Calculated properties

La8Ir4In (C2/m, no. 12) / r2SCAN / states at the Fermi level 0.80 per eV per atom
Sc5Ru4Pd (P4/mmm, no. 123) / r2SCAN / states at the Fermi level 0.51 per eV per atom
GeTe3 (Pmm2, no. 25) / r2SCAN+rVV10 / states at the Fermi level 0.35 per eV per atom
Zr2Ni9Sb (P4/mmm, no. 123) / r2SCAN / states at the Fermi level 0.36 per eV per atom
Ta2FeB2 (P4/mbm, no. 127) / r2SCAN / states at the Fermi level 0.33 per eV per atom
Ni3Ir7 (C2/m) / r2SCAN / states at the Fermi level 0.95 per eV per atom
Tl5Rh2Cl12 (C2/m, no. 12) / r2SCAN+rVV10 / states at the Fermi level 0.11 per eV per atom
Y3ScIr4 (P4/mmm) / r2SCAN / states at the Fermi level 0.28 per eV per atom
Ti3RhGa2 (P4/mmm) / r2SCAN / states at the Fermi level 0.67 per eV per atom
TaMnP (P-62m, no. 189) / r2SCAN / states at the Fermi level 0.42 per eV per atom
ScPd14Au (P4/mmm, no. 123) / r2SCAN / states at the Fermi level 1.26 per eV per atom
TlIn2PaSe4 (P2/m, no. 10) / r2SCAN+rVV10 / states at the Fermi level 0.38 per eV per atom
Ca4CuIn3 (P4/mmm, no. 123) / r2SCAN / states at the Fermi level 0.51 per eV per atom
Y6Cu2In (Immm, no. 71) / r2SCAN / states at the Fermi level 0.75 per eV per atom
DyAu3Al7 (R-3c) / r2SCAN / states at the Fermi level 0.18 per eV per atom
Y5In2Bi2 (Cmce, no. 64) / r2SCAN+rVV10 / states at the Fermi level 0.40 per eV per atom